Calculated properties

According to HSE06, on the structure from r²SCAN+U, of the electrons alone, at long wavelengths, Na3CaFe2(PO4)3 in C2/m, no. 12 has a birefringence of 0.030 and a refractive index of 1.656.